First-principles data

* akimotoite (MgSiO<sub>3</sub>) in R-3, no. 148, (10-11) slab, top layer O, then Si, from the bulk band edges: HSE06 hybrid DFT surface electron affinity χ 1.68 eV
* Zn<sub>5</sub>Sr<sub>2</sub>Si<sub>3</sub> in P4mm, no. 99: r2SCAN meta-GGA C<sub>11</sub> 132 GPa, C<sub>12</sub> 34.6 GPa, C<sub>13</sub> 39.1 GPa, C<sub>33</sub> 138 GPa, C<sub>44</sub> 56.8 GPa, C<sub>66</sub> 41.9 GPa
* superfluorous phase B (Mg<sub>10</sub>Si<sub>3</sub>O<sub>14</sub>F<sub>4</sub>): r2SCAN meta-GGA bulk modulus K 153 GPa
* Ga<sub>2</sub>Pt<sub>2</sub>Pd<sub>3</sub> in C2/m, no. 12: r2SCAN meta-GGA absorption cross section per particle volume (C<sub>abs</sub>/V) for a small sphere immersed in water, 400 to 700 nm 19 μm²/μm³, absorption cross section per particle volume (C<sub>abs</sub>/V) for a small sphere immersed in water, 700 to 1350 nm 5.0 μm²/μm³
* NaGd4S5 in R-3m: r2SCAN meta-GGA E<sub>f</sub> -2.19 eV atom⁻¹
* Pb<sub>2</sub>Ge<sub>2</sub>STe<sub>3</sub> in R3m, no. 160: r2SCAN meta-GGA theoretical smallest valence-to-conduction band gap at the same k-point 1.038 eV
* marcasite FeS<sub>2</sub>: r2SCAN meta-GGA phonon free energy F<sub>ph</sub>(50 K) 60 meV/atom, phonon free energy F<sub>ph</sub>(100 K) 60 meV/atom, phonon free energy F<sub>ph</sub>(200 K) 53 meV/atom, phonon free energy F<sub>ph</sub>(298 K) 39 meV/atom, phonon free energy F<sub>ph</sub>(600 K) -42 meV/atom, phonon free energy F<sub>ph</sub>(1000 K) -206 meV/atom
* Cu<sub>2</sub>Ti<sub>3</sub>Hf in P4mm, no. 99, (110) slab, t<sub>film</sub> = 4.2 Å: HISS density of states within about 0.2 eV of the Fermi energy 0.933 states/eV per atom
* CuY<sub>3</sub>GeSe<sub>7</sub> in P6<sub>3</sub>, no. 173, missing Se atom, multiplicity 6, Wyckoff letter c, fractional position 0.09, 0.57, 0.75: r2SCAN with HSE06 band edges (remark: further charges may be stable) (2+/0) transition level above the valence band 0.58 eV, (2+/0) transition level below the conduction band 1.48 eV
* Pb2HfTiO6 in R3m: HSE06 hybrid DFT (remark: with spin-orbit coupling) ΔE vs. competing phases 50 meV/atom
* Zn<sub>3</sub>AuPd<sub>2</sub> in P4/mmm, no. 123, +0.5% isotropic strain within the (001) plane: DFT (PBEsol) (remark: without LO-TO splitting) highest optical phonon frequency at Γ 205 cm⁻¹
* Al<sub>2</sub>ZnTe<sub>4</sub> in I-4, no. 82: r2SCAN and r2SCAN+rVV10 largest component of the Pockels tensor 3.64 pm/V, maximum n³r 73.1 pm/V, maximum electro-optic figure of merit n³r/ε (ε along the field) 7.57 pm/V